Computed values

r2SCAN meta-GGA gives Sc3SiN2 [P63/mmc] (remark: metallic, and in good metals electrons carry most of the heat) a Pugh's ductility index (B/G) of 1.34, a longitudinal wave speed c$_L$ of 8.93 km/s, a transverse elastic wave velocity v$_t$ of 5.46 km/s, an average sound velocity of 6.03 km/s, a T$_D$ of 748 K and a κ$_{min}$ of 1.9 W m⁻¹ K⁻¹. DFT (PBEsol) gives ZnPtLa$_2$Mg$_4$ [Amm2, no. 38] (remark: without LO-TO splitting) a top zone-centre optical mode of 257 1/cm.